Simulation summary

With r²SCAN, we obtain for Ag2 Hg1 I4 [P21] a volume of the conventional unit cell (Z = 2) of 547.4 Å³ and a volume per atom of 39.10 Å³.
Calculations on Cs1 K1 Li2 Te4 Zr1 [P2] with GGA-PBEsol yield a volume of the conventional unit cell of 315.7 Å³ and a number of formula units Z of 1.
With GGA-PBEsol, we obtain for F6 Hf1 Nb1 [Fm-3m] (remark: doubtful: a missing or small moment may come from starting with too little spin, or none) a volume of the conventional unit cell (32 atoms) of 563.3 Å³.
Calculations on trigonal Te [P3221] with PBE+D3(BJ) yield a volume of the conventional unit cell (3 atoms) of 95.26 Å³.
With EAM (force field), we obtain for Mo1 W6 [C2/m] a volume of the conventional unit cell (14 atoms) of 222.1 Å³ and a volume per atom of 15.86 Å³.
With r²SCAN, we obtain for GaZr6N4 [P63/mmc] a volume of the conventional unit cell of 321.4 Å³ and a number of atoms in the cell of 22.
Calculations on Na2 S2 Zn1 [Ibam] with r²SCAN yield a volume of the conventional unit cell of 417.0 Å³ and a number of formula units Z of 4.
With PET-MAD-S 1.6+D3(BJ) (machine-learned potential), we obtain for Al1 Fr1 S2 [C2/c] a volume of the conventional unit cell (Z = 4) of 515.0 Å³.
Calculations on rocksalt YS with PW91 yield a volume of the conventional unit cell (8 atoms) of 169.4 Å³.
With GGA-PBEsol, we obtain for MgZnGeO4 [Imma] a volume of the conventional unit cell of 286.3 Å³ and a number of formula units Z of 4.
With r²SCAN, we obtain for B4 Lu1 Ni1 [Pbam] a volume of the conventional unit cell (24 atoms) of 220.6 Å³.
Calculations on Hf1 Mo1 N2 [P-6m2] with MACE-MPA-0 (machine-learned potential) yield a volume of the conventional unit cell of 44.14 Å³ and a number of atoms in the cell of 4.
With GGA-PBEsol, we obtain for In4 P1 Sb3 [P-43m] a volume of the conventional unit cell of 257.0 Å³, a number of formula units Z of 1 and a volume per atom of 32.13 Å³.
With r²SCAN, we obtain for Sr2CdSb2 [Cmc21] a volume of the conventional unit cell of 682.1 Å³ and a number of atoms in the cell of 20.
Calculations on SrPd2Pt3 [P6/mmm] with r²SCAN yield a volume of the conventional unit cell (Z = 1) of 111.1 Å³.
With r²SCAN+rVV10, we obtain for ZnPd5Al4 [P4/mmm] a volume of the conventional unit cell of 140.3 Å³, a number of formula units Z of 1 and a volume per atom of 14.03 Å³.
Calculations on chalcopyrite BeSiN2 [I-42d] with SG4 yield a volume of the conventional unit cell of 132.4 Å³, a number of atoms in the cell of 16 and a volume per atom of 8.275 Å³.
With GGA-PBEsol, we obtain for Ag1 Bi1 Zn1 [C2/m] a volume of the conventional unit cell of 261.1 Å³ and a number of atoms in the cell of 12.
With r²SCAN, we obtain for Mg1 Ta1 [P21/m] a volume of the conventional unit cell of 739.4 Å³ and a number of atoms in the cell of 36.
Calculations on B2 CoGa [Pm-3m] with GGA-PBEsol yield a volume of the conventional unit cell (2 atoms) of 22.90 Å³ and a volume per atom of 11.45 Å³.
Calculations on InGaBiI [P63mc] with PET-OMAD-S (machine-learned potential) yield a volume of the conventional unit cell (Z = 2) of 282.1 Å³.
With r²SCAN, we obtain for Au4 Cu4 Zn1 [I4/mmm] a volume of the conventional unit cell (18 atoms) of 260.6 Å³.
Calculations on NiAs-type MgSe [P63/mmc] with r²SCAN yield a volume of the conventional unit cell of 81.81 Å³, a number of atoms in the cell of 4 and a volume per atom of 20.45 Å³.
With AM05, we obtain for Cd2 O8 Sn3 [C2/m] a volume of the conventional unit cell (Z = 2) of 358.6 Å³.